DFT results

According to DFT (LDA), ScV$_{2}$CoH$_{6}$ (Amm2) has a cell volume V (20 atoms) of 140.7 Å³ and a volume per atom of 7.037 Å³.
At the vdW-DF2 level, Ta2Co2AlBi (I-42d, No. 122) shows a unit-cell volume of 445.5 Å³, a number of formula units Z of 4 and a volume per atom of 18.56 Å³.